Calculated properties

Formula & Space group & Method & Unit cell volume [Å³] & Number of atoms in the cell & Volume per atom [Å³] \\
\hline
ZnCdCuF$_6$ & #15 & r2SCAN+U & 454.3 & 36 & 12.62 \\